compound  space group  method  mean ε2 over 800–2500 nm (interband only, no Drude term)
Ti<sub>5</sub>Sn<sub>2</sub>As<sub>2</sub>  Cmce  r2SCAN meta-GGA  41
Hf<sub>3</sub>Sn  I4/mmm  r2SCAN meta-GGA  40
La<sub>2</sub>In<sub>3</sub>Sn<sub>3</sub>  Pmmm  r2SCAN meta-GGA  47
Sr<sub>2</sub>Ag<sub>3</sub>InGe<sub>4</sub>  P-4m2  r2SCAN meta-GGA  22
CoIn2  P4/mmm  r2SCAN meta-GGA  16
Ag<sub>5</sub>Au<sub>6</sub>Al  Cmmm  r2SCAN meta-GGA  24
Ru<sub>2</sub>TiIn  P4/mmm  r2SCAN meta-GGA  16
Hf<sub>2</sub>Pd<sub>9</sub>Zn  P4/mmm  r2SCAN meta-GGA  16